PBE run on CoNi2Si6 (Immm, No. 71) finished: cell volume V = 235.6 Å³, number of formula units Z = 2
PET-OMat-S (machine-learned potential) run on Mg2CdZn3O6 (P3m1, No. 156) finished: cell volume V = 126.8 Å³, number of formula units Z = 1
rev-vdW-DF2 run on Ta6PdBiSe (P4mm, No. 99) finished: cell volume V = 348.7 Å³, number of formula units Z = 2, volume per atom = 19.37 Å³
PET-OMat-S (machine-learned potential) run on Nb4Ni3Pt (Fmm2) finished: cell volume V (32 atoms) = 481.3 Å³
r2SCAN+rVV10 run on KNa3Cd2Bi2O (Immm, No. 71) finished: cell volume V (18 atoms) = 440.5 Å³, volume per atom = 24.47 Å³
PBEsol run on HfZrMoAu (F-43m, No. 216) finished: cell volume V = 293.2 Å³, number of atoms in the cell = 16
PET-MAD-S 1.6 (machine-learned potential) run on FrCsAgAlCl6 (F-43m, No. 216) finished: cell volume V (40 atoms) = 1080 Å³, volume per atom = 27.01 Å³
rev-vdW-DF2 run on Mo3WSe8 (Pm) finished: cell volume V = 246.7 Å³, number of atoms in the cell = 12
r2SCAN run on Ti6Mo2Al3Co (Cmmm, No. 65) finished: cell volume V (Z = 2) = 374.4 Å³, volume per atom = 15.60 Å³
MACE-MPA-0 (machine-learned potential) run on Au3Cu (Pm-3m) finished: cell volume V (4 atoms) = 66.87 Å³
SevenNet-l3i5+D3(BJ) (machine-learned potential) run on In4TeSe2S (P3m1, No. 156) finished: cell volume V = 242.9 Å³, number of formula units Z = 1
HISS run on Ag3Cu5 (Cmmm) finished: cell volume V = 227.4 Å³, number of formula units Z = 2, volume per atom = 14.21 Å³
r2SCAN+rVV10 run on CuIn2AsSe2 (I-4m2, No. 119) finished: cell volume V = 306.2 Å³, number of atoms in the cell = 12
optB88-vdW run on ZrTiC2 (Pmmn, No. 59) finished: cell volume V = 92.40 Å³, number of formula units Z = 2
OFR2 run on HfMnPtRh (F-43m, No. 216) finished: cell volume V (Z = 4) = 253.0 Å³
r2SCAN run on luzonite Ga3AlAs4 (P-43m, No. 215) finished: cell volume V = 182.3 Å³, number of formula units Z = 1, volume per atom = 22.79 Å³
r2SCAN run on CuTlSeS (P-4, No. 81) finished: cell volume V (Z = 4) = 383.0 Å³, volume per atom = 23.94 Å³
r2SCAN+U run on KYbFeO3 (Cmcm) finished: cell volume V = 397.0 Å³, number of atoms in the cell = 24
PET-OMat-S (machine-learned potential) run on Nb4AgAu3In4 (Imm2, No. 44) finished: cell volume V = 461.7 Å³, number of atoms in the cell = 24
PBEsol run on RbCsMgBr2Cl2 (I4mm, No. 107) finished: cell volume V (Z = 2) = 439.3 Å³
SevenNet-l3i5 (machine-learned potential) run on Zr2HfTiO8 (P1, No. 1) finished: cell volume V = 140.7 Å³, number of atoms in the cell = 12, volume per atom = 11.72 Å³
r2SCAN+rVV10+SOC run on Pd2AgCu3 (P4/mmm, No. 123) finished: cell volume V = 80.21 Å³, number of formula units Z = 1
r2SCAN+D3(BJ) run on InPGe (P63/mmc) finished: cell volume V = 131.6 Å³, number of atoms in the cell = 6
PBEsol run on HfSnGeSiO8 (P2, No. 3) finished: cell volume V (Z = 2) = 239.9 Å³